DFT results

According to r2SCAN meta-GGA, interstitial Cl in CoAl3 (C2/m) (remark: with the framework broken) has a Cl binding energy (one added atom) of -0.91 eV.